Computed values

- Ca3Zr4As3 (Im-3m): r2SCAN meta-GGA formation enthalpy -0.72 eV/atom
- Al2Cu2NiRhTa2 (P-4m2, no. 115): SG4 volume per atom 13.8 Å³/atom
- F7FeTc (C222_1, no. 20): r2SCAN+U+rVV10 formation enthalpy -2.47 eV/atom
- TiZn2In (P4/mmm): r2SCAN meta-GGA mass density 7.39 g/cm3, energy above the convex hull of competing phases -2 meV/atom, cohesion energy 2.73 eV/atom, N(EF) 0.42 per eV per atom